First-principles data

| formula | space group | case | functional | remark | result |
|---|---|---|---|---|---|
| Cd3STe2 | P3m1 | Ag substituting for Cd (next to 1 S and 3 Te), 16.7% Ag | DFT-LDA | - | computed E_gap (HOMO-LUMO) 0.000 eV |
| Np3O8F2 | P-1 | - | r2SCAN+rVV10 shifted to the HSE06 gap | - | refractive index at 589 nm in a direction 37° from the a axis 1.74; refractive index at 589 nm at 28° to the c axis 2.10; refractive index at 589 nm in a direction 54° from the a axis 2.20 |
| CaSc4B4ON2 | P3m1 | - | r²SCAN | - | cell volume per atom 11 A^3/atom |
| ordered Hg0.5Zn0.5Te | Pna21 | - | r2SCAN+rVV10 | - | rms displacement of Te along the a axis at 298 K 0.129 angstrom; √⟨u_b²⟩ of Te at 298 K 0.127 angstrom; root-mean-square displacement of tellurium along the c axis at 298 K 0.125 angstrom |
| Sr2ZnSnS5 | Cmc21 | - | r²SCAN | signs depend on the cell's orientation | piezoelectric stress coefficient e15 0.19 C/m2; piezoelectric stress coefficient e24 -0.08 C/m2; piezoelectric stress coefficient e31 0.19 C/m2; piezoelectric stress coefficient e32 0.42 C/m2; piezoelectric stress coefficient e33 0.72 C/m2 |
| Al2SiSe | I-42d | - | r²SCAN | - | cell volume per atom 23 A^3/atom |
| NaAg2SnF8 | P2/m | 119Sn Mössbauer spectroscopy | r2SCAN+rVV10 | - | Sn Mössbauer isomer shift with respect to CaSnO3 or SnO2 -0.21 mm/s; quadrupolar splitting for Sn -0.74 mm/s; principal EFG component Vzz at the Sn site 8.35 ×10²¹ V/m²; η of the EFG at Sn 0.67 |
| C9H9ClCuN5 | P-1 | (111) slab, outermost layer H, subsurface CHCl, from the bulk band edges | HSE | - | conduction band minimum below the vacuum level 2.9 eV |
| ZrPd2 | I4/mmm | - | r²SCAN | metallic, and in good metals electrons carry most of the heat | electronic thermal conductivity from the Wiedemann–Franz law at room temperature 46 W/(m K); B/G ratio 5.21; longitudinal sound velocity vL 4.55 km s⁻¹; transverse acoustic velocity 1.78 km s⁻¹; average sound velocity 2.01 km s⁻¹; Debye temperature (ΘD) 233 K; minimum lattice thermal conductivity 0.68 W/(m K) |
| Pt5O8 | F-43m | - | r²SCAN | - | computed band gap 0.3 eV |
| La3BeScS7 | P63 | - | r²SCAN | - | Be–S nearest-neighbor distance 2.13 angstrom; Sc–S nearest-neighbor distance 2.56 angstrom; La–S nearest-neighbor distance 2.78 angstrom |
| C5H12O4 | I-4 | at 4 GPa | HSE06+BSE | - | binding energy Eb of the lowest-energy direct exciton 1.188 eV; energy of the lowest optically active exciton 5.947 eV; index of refraction at 589 nm (excitons included) 1.685 |
| Ni8GaGe2 | C2/m | - | r²SCAN | - | ⟨q_Bader⟩(Ni) -0.09 e; ⟨q_Bader⟩(Ga) 0.39 e; ⟨q_Bader⟩(Ge) 0.17 e |
| BaCaTi2N4 | P4mm | - | r²SCAN | - | E_form -1.5 eV per atom |
| KMgBi | P4/nmm | compare: elements | DFT-LDA | - | V0 (LDA) 31.32 A^3/atom; formation energy in the local density approximation -0.548 eV per atom |
| Zn4SSeTe2 | I-42m | - | PBE0 | - | cell volume per atom 25 A^3/atom |
| Nb4VW5 | P4/mmm | - | r²SCAN | - | bulk modulus K 244 GPa |
| FeNi2PdN | P4/mmm | - | r²SCAN | - | bulk modulus K 214 GPa |
| EuSn2I6 | R-3m | - | r2SCAN+rVV10 shifted to the HSE06 gap | - | computed absorption onset relative to the band gap 0.57 eV; photon energy at which the direct absorption coefficient reaches 10 μm⁻¹ 4.43 eV; α at 589 nm (direct transitions only) 0.00 per μm; limiting efficiency of a 0.5-micrometre-thick solar cell based on the direct absorption spectrum 8.3 % |
| SrLaPd10 | Pmmm | - | r²SCAN | - | CIELAB lightness 81; a* value -1; color parameter b* 4; C*ab 4 |
| LuNiSb(110)/cubic LaAlO3(110) stack | - | - | r2SCAN+rVV10 | - | work of separation per unit area 1.24 J/m^2; shortest interatomic distance across the interface 2.00 angstrom; interface dipole Δ 0.53 eV |
| GaCrWO6 | P42nm | - | r2SCAN+U and HSE06 | - | ε_inf 5.18; ε0 − ε∞ 16.0; refractive index 2.28; n_max − n_min 0.125; R (below Eg) 0.152; optical polarizability 13.0 Å³ per formula unit |
| Sr3SnAt2 | Immm | - | r2SCAN+rVV10 | - | effective mass of electrons 0.26 mₑ |
| CuAlI4 | I-4 | - | LDA+U | doubtful | hole effective mass (harmonic mean over directions) 1.033 mₑ |